Within r2SCAN+rVV10, for its lowest face, ZnIn2SnP4 [I-42m] is found to have a surface energy of 0.91 J/m2 and a surface ionization energy of 5.36 eV.